We ran WC on the dibarium silicide (010) surface [No. 62] (t_film = 13.2 Å) (remark: doubtful: it includes the strain energy of another functional's geometry) and found that its surface formation energy is 0.7 J/m2.
When the yttrium neptunium oxide Y2NpO6 [No. 71] is calculated with HSE06, the calculated band gap is 2.3 eV.
When P21/c TaON(100) on I4/mmm Ba2ZrS4(001) is calculated with r²SCAN+rVV10 with HSE06 band edges, the valence-band offset (TaON minus Ba2ZrS4) is -1.37 eV and the conduction-band offset (TaON minus Ba2ZrS4) is 0.34 eV.
When the La-Y-Ag compound LaYAg2 [No. 123] is calculated with r2SCAN, the n(Ag 4d) per atom summed over filled states is 9.7 and the E_F-referenced center of mass of the occupied Ag 4d partial DOS is -5.13 eV.
When HfNbZn [Amm2] is calculated with r2SCAN, the Im ε_inter at ħω = 0.5 eV is 83, the Im ε_inter at ħω = 0.75 eV is 59, the Im ε_inter at ħω = 1 eV is 44, the Im ε_inter at ħω = 1.25 eV is 33, the Im ε_inter at ħω = 1.5 eV is 26 and the Im ε_inter at ħω = 2 eV is 21.
We ran r2SCAN on a random substitutional alloy of Zn0.75Mn0.25S [No. 216] and found that its heat of formation is -1.0 eV atom⁻¹.
Experiment gives As4S4 (P21/c) a density of 3.506 g/cm³ (α, monoclinic). We ran r²SCAN+rVV10 on realgar (As4S4) [P21/c] and found that its crystal density is 3.57 g/cc, its energy relative to competing phases is -11 meV/atom and its cohesive energy is 3.22 eV atom⁻¹.
We ran r²SCAN+rVV10 on Ga7As3O18 [P-1] and found that its volume per atom is 10 Å3/atom.